We ran HSE06 on orthorhombic BaCaSe6 (space group Amm2) and found that its unit cell volume is 505.0 Å³, its number of atoms in the cell is 16 and its volume per atom is 31.56 Å³.
We ran PET-OMAD-S+D3(BJ) (machine-learned potential) on orthorhombic AlGa2In2P5 (space group Imm2) and found that its unit cell volume is 431.2 Å³ and its number of atoms in the cell is 20.
We ran AM05 on tetragonal IP2S4Sc (space group P4/mmm) and found that its unit cell volume (Z = 1) is 193.1 Å³ and its volume per atom is 24.14 Å³.
When TaAlPt4 (space group F-43m) is calculated with EAM (force field), the unit cell volume is 398.2 Å³ and the number of atoms in the cell is 24.
We ran r2SCAN on CrTe (space group P63/mmc) and found that its unit cell volume is 189.4 Å³ and its number of formula units Z is 4.
When tetragonal Cd5CuRh4 (space group P4/m) is calculated with r2SCAN, the unit cell volume (10 atoms) is 161.5 Å³.
When tetragonal Fe2Ga2Te5 (space group P-4) is calculated with r2SCAN+rVV10, the unit cell volume (72 atoms) is 2048 Å³.
When MgAg2SnSe4 (space group I-42m) is calculated with SevenNet-l3i5+D3(BJ) (machine-learned potential), the unit cell volume (16 atoms) is 434.9 Å³ and the volume per atom is 27.18 Å³.
When orthorhombic AuK2Sb (space group Cmcm) is calculated with r2SCAN+rVV10, the unit cell volume is 525.8 Å³ and the number of formula units Z is 4.
When monoclinic HfS2Se2Ta (space group Pm) is calculated with PBE+D3(BJ), the unit cell volume (Z = 1) is 126.4 Å³ and the volume per atom is 21.07 Å³.
When cubic Al3InSb4 (space group P-43m) is calculated with SevenNet-l3i5 (machine-learned potential), the unit cell volume (8 atoms) is 253.2 Å³.
We ran r2SCAN on wurtzite-derived magnesium germanium nitride and found that its unit cell volume (16 atoms) is 189.0 Å³.